{"formula": "HfTiS4", "sg": "C2/m", "xc": "r²SCAN+D3(BJ)", "cell volume [Å³]": 247.7, "number of formula units Z": 2}
{"formula": "YIrPO", "sg": "P4/nmm", "xc": "SevenNet-l3i5 (machine-learned potential)", "cell volume (8 atoms) [Å³]": 124.7}
{"formula": "CaScCu2Ge2", "sg": "P-3m1", "xc": "MACE-MPA-0 (machine-learned potential)", "cell volume (Z = 1) [Å³]": 111.6}
{"formula": "C10H14N2O6", "sg": "C2", "xc": "r²SCAN+rVV10", "cell volume [Å³]": 1061, "number of atoms in the cell": 128}
{"formula": "LuOsSi3", "sg": "I4mm", "xc": "HSEsol+SOC", "cell volume (10 atoms) [Å³]": 164.6}
{"formula": "MnBr3 (manganese tribromide)", "sg": "P-31m", "xc": "r²SCAN+rVV10", "cell volume [Å³]": 216.0, "number of formula units Z": 2, "volume per atom [Å³]": 27.00}
{"formula": "La2MgMnO6", "sg": "P2_1/c", "xc": "r²SCAN+U", "cell volume [Å³]": 234.0, "number of formula units Z": 2}
{"formula": "CrTiCN", "sg": "Cm", "xc": "PBE", "cell volume [Å³]": 74.93, "number of atoms in the cell": 8}
{"formula": "BeCdSnSiP4", "sg": "I-4", "xc": "PBEsol", "cell volume [Å³]": 325.6, "number of atoms in the cell": 16}
{"formula": "PbBi2O6", "sg": "P-31m", "xc": "r2SCAN", "cell volume [Å³]": 144.6, "number of atoms in the cell": 9}
{"formula": "AlI3 (aluminum triiodide)", "sg": "P2_1/c", "xc": "vdW-DF2", "cell volume (Z = 4) [Å³]": 728.3, "volume per atom [Å³]": 45.52}
{"formula": "AgCuIn2S4", "sg": "I-42m", "xc": "PBEsol", "cell volume (Z = 2) [Å³]": 355.3}
{"formula": "LaRuSi3", "sg": "Fmm2", "xc": "SOGGA", "cell volume [Å³]": 350.1, "number of formula units Z": 4}
{"formula": "AsPS3", "sg": "C2/m", "xc": "optB88-vdW", "cell volume (Z = 4) [Å³]": 426.8}
{"formula": "rhombohedral bismuth", "xc": "r²SCAN+D3(BJ)-ATM", "cell volume (hexagonal axes, 6 atoms) [Å³]": 214.6}
{"formula": "B4P3Bi", "sg": "Amm2", "xc": "GFN1-xTB (tight binding)", "cell volume [Å³]": 220.9, "number of atoms in the cell": 16}